DFT results

Calculations on In2CuSn (P4/mmm, #123) with PBE yield a unit-cell volume of 89.32 Å³ and a number of formula units Z of 1.
With PBE, we obtain for β-tin a volume of the unit cell (4 atoms) of 113.5 Å³.